DFT results

According to r²SCAN, a neutral missing Zn atom (v_Zn) in Ca2AuZn7 intermetallic in P-4m2 (site 1b at 0.5 0.5 0, Zn-rich) has a formation enthalpy of 0.69 eV.

At the LDA level, a neutral missing Mg atom (v_Mg) (site 2 of 2) in ordered Mg0.5Zn0.5Se in Cm (under +0.8% of biaxial strain in the (10-10) plane ({211} on the underlying cubic axes), 32-atom cell, from the pure elements) (remark: doubtful: it includes the strain energy of another functional's geometry) shows a formation enthalpy of 5.04 eV.

At the r2SCAN+D4 level, a neutral As interstitial (As_i) in In4PAs2Sb in I-4 (32-atom cell, from the pure elements) (remark: doubtful: it includes the strain energy of another functional's geometry) shows a formation enthalpy of 2.54 eV.

According to r²SCAN, a neutral O vacancy in YBO3 in Cmcm (site 4c at 0 0.88 0.25, O-rich) has a formation enthalpy of 6.27 eV.

At the LDA level, a neutral S-on-Se antisite (site 1 of 7) in ZrSn3SSe7 in P1 (24-atom cell, from the pure elements) (remark: doubtful: it includes the strain energy of another functional's geometry) shows a formation enthalpy of -0.43 eV.

At the PET-OMat-S (machine-learned potential) level, a neutral missing Sn atom (v_Sn) in SnSi11 (tin silicide) in C222 (48-atom cell, Si-rich) shows a formation enthalpy of 3.73 eV.

According to r²SCAN, a neutral Ga vacancy in GaNbO4 in P2/c (Ga-rich) has a formation enthalpy of 9.14 eV.

At the HSE06 level, a neutral missing N atom (v_N) (site 3 of 3) in Hf5TiC3N3 in P3m1 (36-atom cell, from the pure elements) (remark: doubtful: it includes the strain energy of another functional's geometry) shows a formation enthalpy of 3.26 eV.